{"compound": "ScTi₆Ge₄", "space_group": "R-3m", "method": "r2SCAN", "ħω_p [eV]": 2.82, "RMS Fermi velocity [×10⁵ m/s]": 2.70, "ρλ [×10⁻¹⁶ Ω m²]": 17.8, "ωp,min [eV]": 1.88, "largest principal plasma frequency [eV]": 3.19, "ρλ product along the best axis [×10⁻¹⁶ Ω m²]": 14.1}
{"compound": "Mn5S6", "space_group": "C2/m", "method": "r2SCAN", "ħω_p [eV]": 2.45, "RMS Fermi velocity [×10⁵ m/s]": 3.86, "ρλ [×10⁻¹⁶ Ω m²]": 34.0, "ωp,min [eV]": 1.84, "largest principal plasma frequency [eV]": 2.87, "ρλ product along the best axis [×10⁻¹⁶ Ω m²]": 25.6}